Computed values

orthorhombic TiNi2CuAl2 [Amm2] by MACE-MPA-0 (machine-learned potential) -> lowest optical phonon frequency at Γ (imaginary shown as negative) 30.34 cm-1
tetragonal Ga2AlBN4 [P-42m] by LDA -> lowest optical phonon frequency at Γ (imaginary shown as negative) 202.6 cm-1
L12 Ni3Si, +6.75% shear strain between [110] and [001] by GFN1-xTB (tight binding) -> lowest optical phonon frequency at Γ (imaginary shown as negative) -89.37 cm-1
Nb3Au [Pm-3n], -1.5% biaxial strain in the (111) plane by PBEsol -> lowest optical phonon frequency at Γ (imaginary shown as negative) 83.39 cm-1
Li3AuCl4 [R3m] by LDA -> lowest optical phonon frequency at Γ (imaginary shown as negative) -47.00 cm-1
In5NP3As [Imm2] by PBEsol -> lowest optical phonon frequency at Γ (imaginary shown as negative) 43.44 cm-1
In3AlAs4 [P3m1], +1.5% biaxial strain in the (0001) plane by r2SCAN -> lowest optical phonon frequency at Γ (imaginary shown as negative) 38.74 cm-1
LaGa2 [I41/amd] by BEEF-vdW -> lowest optical phonon frequency at Γ (imaginary shown as negative) -54.34 cm-1
cubic Y3InN [Pm-3m] by HSE06 -> lowest optical phonon frequency at Γ (imaginary shown as negative) 114.9 cm-1
orthorhombic Ca4NBiTe [Cmcm] by PET-OMAD-S (machine-learned potential) -> lowest optical phonon frequency at Γ (imaginary shown as negative) 63.25 cm-1
tetragonal CuHg2GaSe4 [I-4], +2.25% shear strain between [110] and [001] by r2SCAN -> lowest optical phonon frequency at Γ (imaginary shown as negative) 28.66 cm-1
rhombohedral CaZrBi2 [R-3m] by r2SCAN -> lowest optical phonon frequency at Γ (imaginary shown as negative) 86.47 cm-1
orthorhombic La2Au3Ga [Pmm2], on the lattice of Sr2Au3Ga by PBEsol -> lowest optical phonon frequency at Γ (imaginary shown as negative) 45.95 cm-1
27R-SiC [R3m], +1.5% uniaxial strain along [1-100] by MEAM (force field) -> lowest optical phonon frequency at Γ (imaginary shown as negative) 78.67 cm-1
rhombohedral La2Ge2Se [R-3m], at 4 GPa by PET-OMAD-S (machine-learned potential) -> lowest optical phonon frequency at Γ (imaginary shown as negative) 94.78 cm-1
rhombohedral MgZnO2 [R-3m] by PBEsol -> lowest optical phonon frequency at Γ (imaginary shown as negative) 161.8 cm-1, one-third of the trace of the high-frequency dielectric tensor 4.104, zero-frequency electronic refractive index (directional average) 2.026, birefringence n_∥ − n_⊥ relative to the optic axis -0.019
orthorhombic Zr3Co [Cmcm], +1.5% shear strain between [010] and [001] by r2SCAN -> lowest optical phonon frequency at Γ (imaginary shown as negative) 66.92 cm-1
monoclinic Ba2HgO2Cl2 [C2/m] by PBEsol -> lowest optical phonon frequency at Γ (imaginary shown as negative) 70.51 cm-1, one-third of the trace of the high-frequency dielectric tensor 3.706, zero-frequency electronic refractive index (directional average) 1.925
In3GaGe4O14 [R-3m] by MACE-MPA-0 (machine-learned potential) -> lowest optical phonon frequency at Γ (imaginary shown as negative) -153.8 cm-1
tetragonal Fr2CuBr5 [P4/mmm] by HSE06 (remark: doubtful: it relaxed to a cell whose proportions differ from the given one's by over 8%) -> lowest optical phonon frequency at Γ (imaginary shown as negative) 25.06 cm-1
rhombohedral Ga5N2P3 [R3m] by PBEsol -> lowest optical phonon frequency at Γ (imaginary shown as negative) 57.89 cm-1
trigonal YScAu2Ge2 [P3m1] by PET-OMat-S (machine-learned potential) -> lowest optical phonon frequency at Γ (imaginary shown as negative) 63.37 cm-1
Bi2Te3-type In2Te3 [R-3m], +2.4% uniaxial strain along [0001] by r2SCAN+D3(BJ) -> lowest optical phonon frequency at Γ (imaginary shown as negative) -50.57 cm-1
Mg2ZrCu [I4/mmm] by EAM (force field) -> lowest optical phonon frequency at Γ (imaginary shown as negative) 88.64 cm-1